DFT results

When cubic Ir6RhSc (space group Fm-3m) is calculated with DFT-r2SCAN, the ħω_p (intraband, unscreened) is 7.02 eV, the Q_LSP (−ε′/ε″) at 633 nm is 0.66, the total solar absorptance of an opaque surface is 23 %, the visible light transmission (VLT) through a 10 nm film is 13 % and the interband ε2 averaged over 800–2500 nm is 81. We ran DFT-r2SCAN on monoclinic SnAu4 (space group C2/m) and found that its ħω_p (intraband, unscreened) is 6.55 eV, its smallest eigenvalue of the unscreened plasma frequency tensor is 6.33 eV, its Q_LSP (−ε′/ε″) at 633 nm is 1.1, its total solar absorptance of an opaque surface is 25 %, its visible light transmission (VLT) through a 10 nm film is 24 % and its width of the photon-energy range with hyperbolic dispersion is 0.00 eV. We ran DFT-r2SCAN on cubic GaMn2S4 (space group Fd-3m) and found that its ħω_p (intraband, unscreened) is 1.97 eV, its position of the lowest plasmon resonance is 1.13 eV, its transparency window width above the plasmon energy is 0.00 eV, its total solar absorptance of an opaque surface is 72 %, its visible light transmission (VLT) through a 10 nm film is 82 % and its interband ε2 averaged over 800–2500 nm is 7.2. We ran DFT-r2SCAN on tetragonal ZnPd5Ti4 (space group P4/mmm) and found that its ħω_p (intraband, unscreened) is 4.19 eV, its smallest eigenvalue of the unscreened plasma frequency tensor is 3.92 eV, its position of the lowest plasmon resonance is 11.31 eV, its Q_LSP (−ε′/ε″) at 633 nm is 0.32, its total solar absorptance of an opaque surface is 38 % and its visible light transmission (VLT) through a 10 nm film is 29 %. When tetragonal AlTa5Ge2 (space group I4/mcm) is calculated with DFT-r2SCAN, the ħω_p (intraband, unscreened) is 2.47 eV, the smallest eigenvalue of the unscreened plasma frequency tensor is 2.40 eV, the position of the lowest plasmon resonance is 20.38 eV, the total solar absorptance of an opaque surface is 45 %, the visible light transmission (VLT) through a 10 nm film is 23 % and the width of the photon-energy range with hyperbolic dispersion is 0.00 eV. When monoclinic Y3S4 (space group C2/m) is calculated with DFT-r2SCAN, the ħω_p (intraband, unscreened) is 3.14 eV, the smallest eigenvalue of the unscreened plasma frequency tensor is 2.63 eV, the position of the lowest plasmon resonance is 1.65 eV, the transparency window width above the plasmon energy is 1.76 eV, the total solar absorptance of an opaque surface is 69 % and the visible light transmission (VLT) through a 10 nm film is 92 %. When orthorhombic In2Cu (space group Fddd) is calculated with DFT-r2SCAN, the ħω_p (intraband, unscreened) is 7.31 eV, the smallest eigenvalue of the unscreened plasma frequency tensor is 6.76 eV, the position of the lowest plasmon resonance is 12.08 eV, the Q_LSP (−ε′/ε″) at 633 nm is 1.2, the total solar absorptance of an opaque surface is 18 % and the visible light transmission (VLT) through a 10 nm film is 13 %. We ran DFT-r2SCAN on CaYPt (space group C2/m) and found that its ħω_p (intraband, unscreened) is 3.00 eV, its smallest eigenvalue of the unscreened plasma frequency tensor is 2.56 eV, its position of the lowest plasmon resonance is 11.24 eV, its Q_LSP (−ε′/ε″) at 633 nm is 0.34, its total solar absorptance of an opaque surface is 44 % and its visible light transmission (VLT) through a 10 nm film is 40 %. When tetragonal PdZr4As (space group P4/mcc) is calculated with DFT-r2SCAN, the ħω_p (intraband, unscreened) is 2.87 eV, the smallest eigenvalue of the unscreened plasma frequency tensor is 2.60 eV, the position of the lowest plasmon resonance is 16.03 eV, the Q_LSP (−ε′/ε″) at 633 nm is 0.06, the total solar absorptance of an opaque surface is 40 % and the visible light transmission (VLT) through a 10 nm film is 23 %. We ran DFT-r2SCAN on orthorhombic Ni3Ta2B2 (space group Cmmm) and found that its ħω_p (intraband, unscreened) is 3.42 eV, its smallest eigenvalue of the unscreened plasma frequency tensor is 1.91 eV, its position of the lowest plasmon resonance is 20.62 eV, its Q_LSP (−ε′/ε″) at 633 nm is 0.06, its total solar absorptance of an opaque surface is 40 % and its visible light transmission (VLT) through a 10 nm film is 21 %. We ran DFT-r2SCAN on Ta6NbMo2 (space group C2/m) and found that its ħω_p (intraband, unscreened) is 5.51 eV, its smallest eigenvalue of the unscreened plasma frequency tensor is 4.40 eV, its position of the lowest plasmon resonance is 22.79 eV, its Q_LSP (−ε′/ε″) at 633 nm is 0.08, its total solar absorptance of an opaque surface is 35 % and its visible light transmission (VLT) through a 10 nm film is 23 %. When Cu3Zn (space group Pmmn) is calculated with DFT-r2SCAN, the ħω_p (intraband, unscreened) is 8.82 eV, the smallest eigenvalue of the unscreened plasma frequency tensor is 8.24 eV, the position of the lowest plasmon resonance is 12.53 eV, the Q_LSP (−ε′/ε″) at 633 nm is 2.6, the total solar absorptance of an opaque surface is 19 % and the visible light transmission (VLT) through a 10 nm film is 38 %. We ran DFT-r2SCAN on cubic Ni16Ta6Ge7 (space group Fm-3m) and found that its ħω_p (intraband, unscreened) is 1.81 eV, its position of the lowest plasmon resonance is 19.71 eV, its Q_LSP (−ε′/ε″) at 633 nm is 0.02, its total solar absorptance of an opaque surface is 43 %, its visible light transmission (VLT) through a 10 nm film is 21 % and its interband ε2 averaged over 800–2500 nm is 43. When tetragonal ZnNi2Zr2 (space group P4/mbm) is calculated with DFT-r2SCAN, the ħω_p (intraband, unscreened) is 3.82 eV, the smallest eigenvalue of the unscreened plasma frequency tensor is 3.37 eV, the position of the lowest plasmon resonance is 15.14 eV, the total solar absorptance of an opaque surface is 40 %, the visible light transmission (VLT) through a 10 nm film is 22 % and the width of the photon-energy range with hyperbolic dispersion is 0.00 eV. We ran DFT-r2SCAN on monoclinic Ga2In2Mg7 (space group C2/m) and found that its ħω_p (intraband, unscreened) is 5.32 eV, its smallest eigenvalue of the unscreened plasma frequency tensor is 4.81 eV, its position of the lowest plasmon resonance is 11.82 eV, its Q_LSP (−ε′/ε″) at 633 nm is 1.3, its total solar absorptance of an opaque surface is 18 % and its visible light transmission (VLT) through a 10 nm film is 15 %. When tetragonal Au2Sc3 (space group P4/mbm) is calculated with DFT-r2SCAN, the ħω_p (intraband, unscreened) is 2.18 eV, the smallest eigenvalue of the unscreened plasma frequency tensor is 1.85 eV, the position of the lowest plasmon resonance is 11.93 eV, the Q_LSP (−ε′/ε″) at 633 nm is 0.59, the total solar absorptance of an opaque surface is 42 % and the visible light transmission (VLT) through a 10 nm film is 39 %.